DFT results

ZrHfMg2Si2 in P-3m1, #164 | DFT (PBE) | conventional cell volume (6 atoms): 108.2 Å³
Al3Co4Nb2 in P-3m1, #164 | SevenNet-l3i5 (machine-learned potential) | conventional cell volume (Z = 1): 121.1 Å³ | volume per atom: 13.46 Å³
SrAs2O6 in P-31m, #162 | MACE-MPA-0 (machine-learned potential) | conventional cell volume: 116.7 Å³ | number of formula units Z: 1 | volume per atom: 12.96 Å³
AlO(NO3) in Pca21 | r2SCAN+rVV10 | conventional cell volume (24 atoms): 255.4 Å³ | volume per atom: 10.64 Å³